Calculated properties

When Cs$_{3}$HI$_{2}$ (#38) is calculated with r2SCAN+rVV10, the interband spacing to the next-higher band at the electron band edge is 0.55 eV, the smallest separation ΔE$_{min}$ to the next band for near-edge hole states is 0.84 eV, the effective hole mass m$_{h}$* along the direction of smallest mass is 4.02 m₀, the energy separation between the VBM and the opposite-spin valence band edge is 0.00 eV and the energy separation to the next band at the valence band maximum is 1.60 eV.